Simulation summary

glassy H$_{40}$Si$_{30}$N$_{20}$O$_{10}$ (2.102 g/cm3)
functional: r2SCAN+rVV10
remark: a learned potential made the glass
P: 3.2 GPa

glassy H$_{40}$N$_{30}$B$_{20}$Si$_{10}$ (2.261 g/cm3)
functional: r2SCAN+rVV10
remark: a learned potential made the glass
P: 9.3 GPa

glassy C$_{81}$H$_{19}$ (2.298 g/cm3)
functional: r2SCAN+rVV10
remark: a learned potential made the glass
P: 3.3 GPa

glassy Si$_{64}$B$_{36}$ (2.424 g/cm3)
functional: r2SCAN+rVV10
remark: a learned potential made the glass
P: 0.2 GPa